{"compound": "wurtz-stannite Cu₂S₄SiZn", "system": "+0.75% biaxial strain in the (001) plane", "method": "r²SCAN", "maximum first-shell bond length around copper [Å]": 2.317, "strain perpendicular to the (001) plane [%]": -0.419}